According to DFT (r2SCAN), CuZnP2O7 (C2) has a D_calc of 4.22 g cm⁻³, a signed distance to the hull of all other phases (positive above) of 15 meV atom⁻¹ and an E_coh per atom of 4.90 eV atom⁻¹.
At the r²SCAN+U level, NaCoO2 (Pna21, #33) shows a D_calc of 3.76 g cm⁻³ and a signed distance to the hull of all other phases (positive above) of 128 meV atom⁻¹.
According to DFT (r2SCAN), MgNi2Sn2 (P-3m1, #164) has a D_calc of 7.31 g cm⁻³, an E_coh per atom of 3.75 eV atom⁻¹ and a N(EF) of 0.22 per eV per atom.
According to DFT (r2SCAN), DyMgIn (P-62m, #189) has a D_calc of 6.64 g cm⁻³, a signed distance to the hull of all other phases (positive above) of -82 meV atom⁻¹ and a N(EF) of 0.13 per eV per atom.
At the DFT (r2SCAN) level, Mn3FeSb4 (Cmce) shows a D_calc of 7.00 g cm⁻³, a signed distance to the hull of all other phases (positive above) of 46 meV atom⁻¹, an E_coh per atom of 3.20 eV atom⁻¹ and a N(EF) of 0.40 per eV per atom.
At the DFT (r2SCAN) level, spinel HgAl2S4 shows a D_calc of 4.63 g cm⁻³, a signed distance to the hull of all other phases (positive above) of 19 meV atom⁻¹ and an E_coh per atom of 3.75 eV atom⁻¹. Experiment gives it a density of 4.68 g/cm³ (spinel, metastable high-pressure phase, X-ray density).
At the DFT (r2SCAN) level, Li2CoFeO4 (P2/m, #10) shows a D_calc of 4.71 g cm⁻³ and an E_coh per atom of 4.78 eV atom⁻¹.
At the r²SCAN+rVV10 level, HfTiTe (C2/m, #12) (ISPIN = 1) shows a D_calc of 8.86 g cm⁻³, an E_coh per atom of 5.24 eV atom⁻¹ and a N(EF) of 0.49 per eV per atom.
According to DFT (r2SCAN), Fe5CoPd2 (R-3m) has a D_calc of 8.88 g cm⁻³, an E_coh per atom of 4.54 eV atom⁻¹ and a N(EF) of 0.847 per eV per atom.
At the r²SCAN+rVV10 level, AuI2Cl (P-421m, #113) shows a D_calc of 6.12 g cm⁻³ and an E_coh per atom of 2.18 eV atom⁻¹.
According to DFT (r2SCAN), BaPtP (P-6m2, #187) has a D_calc of 8.30 g cm⁻³, a signed distance to the hull of all other phases (positive above) of 69 meV atom⁻¹ and a N(EF) of 0.44 per eV per atom.
According to DFT (r2SCAN), UTeO6 (R-3, #148) has a D_calc of 6.60 g cm⁻³, a signed distance to the hull of all other phases (positive above) of -21 meV atom⁻¹ and an E_coh per atom of 5.19 eV atom⁻¹.